Q: What does r2SCAN+U give for Ce3WO6Cl3 (P63/m)?
A: The unsigned on-site spin magnetic moment (Ce, w/ SOC) is 0.93 μ_B and the net spin magnetic moment including spin–orbit interaction is 2.97 μB per formula unit.

Task: estimate the r2SCAN+rVV10 result for ordered Ba0.25Sr0.25Ca0.5Te (P2/m) (T = 600 K).
Answer: cubic force at classical thermal amplitudes (% of harmonic) 28, % of heat-carrying phonon scattering from 4ph processes 16 and wave-like tunneling share of κL in percent 7

Task: estimate the DFT (r2SCAN) result for Y6Pt5Ag (Immm).
Answer: mean atomic volume 21.5 Å^3/atom

Q: What does DFT (r2SCAN) give for amorphous 73.8SiO2–19Al2O3–7.1SrO (mol%) (remark: a learned potential made the glass)?
A: The static relative permittivity is 5.307.

Q: What does r2SCAN+rVV10 give for AsSF (P21/m)?
A: The mean atomic volume is 20.6 Å^3/atom.

Q: What does r2SCAN+D4 give for La3S4 (I-43d)?
A: The heat of formation is -2.51 eV atom⁻¹.
As measured, it has a formation enthalpy of -401 kcal/mol, or -2.48 eV/atom (298 K).

Q: What does DFT-LDA give for Al3B2Sb5 (R3m)?
A: The mean atomic volume is 24.2 Å^3/atom.

Task: estimate the r2SCAN+rVV10 result for a ThTe(110) [Pm-3m]/CdSe(110) [F-43m] stack (remark: this method failed a lab check: work of separation).
Answer: work of separation W_sep 1.13 J/m^2

Task: estimate the DFT (r2SCAN) result for BaSc2As2O (P4/mmm).
Answer: closest Sc–O contact distance 2.13 angstrom, closest Sc–As contact distance 2.80 angstrom and closest Ba–As contact distance 3.52 angstrom

Q: What does r2SCAN+U give for BaSrMnWO6 (F-43m)?
A: The closest W–O contact distance is 1.92 angstrom, the closest Mn–O contact distance is 2.15 angstrom, the closest Ba–O contact distance is 2.88 angstrom and the closest Sr–O contact distance is 2.88 angstrom.

Q: What does DFT (r2SCAN) give for LaNiAs2 (Cmcm)?
A: The number of electrons in occupied 5d states per La atom is 2.1, the number of electrons in occupied 4f states per La atom is 0.2, the occupied La 4f band centre relative to EF is -1.86 eV, the number of electrons in occupied 3d states per Ni atom is 8.8, the occupied Ni 3d band centre relative to EF is -2.23 eV and the number of electrons in occupied 4s states per As atom is 1.6.

Task: estimate the DFT (r2SCAN) result for SrSiP2 (C2/c) (remark: has imaginary modes).
Answer: wavenumber of the most imaginary phonon mode -27 cm⁻¹, high-frequency edge of the phonon DOS 519 cm⁻¹ and highest zone-center longitudinal optical phonon frequency 519 cm⁻¹

Q: What does DFT (r2SCAN) give for substitutional C on the N site neighboring substitutional C on the N site (C(N)–C(N)) in wurtzite AlN?
A: The (+2/0) transition level above the valence band is 0.80 eV, the (0/-1) acceptor level above the valence band is 1.22 eV and the (-1/-2) double acceptor level above the valence band is 2.30 eV.

Q: What does r2SCAN+U give for VO2 (C2/c)?
A: The elastic constant C44 is 73.3 GPa, the elastic constant C55 is 61.8 GPa, the elastic constant C66 is 51.0 GPa, the elastic constant C15 is 5.5 GPa, the elastic constant C25 is 2.4 GPa and the elastic constant C35 is 2.3 GPa.

Q: What does EAM (force field) give for W7Co6 (R-3m) ((10-10) plane strained biaxially by +2.4%, remaining dimensions unchanged)?
A: The ΔE vs. the undeformed cell is 25.08 meV per atom and the average in-plane stress (tensile positive) is 11.39 GPa.

Q: What does r2SCAN+D3(BJ) give for ordered Mo0.5W0.5S1.75Te0.25 (P3m1) ([11-20] axis strained uniaxially by +1.6%)?
A: The ΔE vs. the undeformed cell is 3.011 meV per atom and the σ_uniaxial (tensile > 0) is 3.268 GPa.

Task: estimate the r2SCAN+rVV10 shifted to the HSE06 gap result for NpTeI (Pmmn).
Answer: theoretical optical absorption onset relative to Eg 0.08 eV, absorption threshold for vertical transitions at α = 10 μm⁻¹ 2.35 eV, absorption coefficient at 589 nm from direct transitions 3.6 per μm and photovoltaic efficiency limit of a 0.5 μm film from direct optical transitions 23.1 %

Task: estimate the DFT (r2SCAN) result for TiCoBi (F-43m) (at 600 K).
Answer: cubic force at classical thermal amplitudes (% of harmonic) 20, % of heat-carrying phonon scattering from 4ph processes 20 and wave-like tunneling share of κL in percent 1

Q: What does DFT (r2SCAN) give for La6Pt2AuN (P21/c)?
A: The mean atomic volume is 28.0 Å^3/atom.

Task: estimate the r2SCAN+rVV10 result for YCl3 (C2/m) (T = 300 K).
Answer: median group velocity of heat-carrying phonons along the direction of highest thermal conductivity 1.4 km/s and median heat-carrier lifetime in the most thermally conductive direction 5.1 ps

Q: What does r2SCAN+U+rVV10 give for KNaMn2Cl6 (C2/c)?
A: The heat of formation is -1.78 eV atom⁻¹.

Task: estimate the r2SCAN with HSE06 band edges result for a Mo3Os/ZnO(10-10) Schottky junction (remark: this method failed its lab check).
Answer: Schottky barrier to the conduction band -0.08 eV and Schottky barrier to the valence band 2.58 eV

Task: estimate the DFT (PBEsol) result for NbW2Mo5 (I4/mmm).
Answer: bulk modulus B0 280 GPa

Task: estimate the PBEsol + spin-orbit coupling result for Zr5Sn3N (P63/mcm).
Answer: ΔSC 0.019 meV, London magnetic penetration depth 93 nm, coherence length ξ 2400 nm, electronic specific heat coefficient γ including electron-phonon enhancement 15 mJ/(K² mol of formula units), DOS at EF summed over both spin channels 0.52 per eV per atom and intraband plasma frequency Ωp 2.5 eV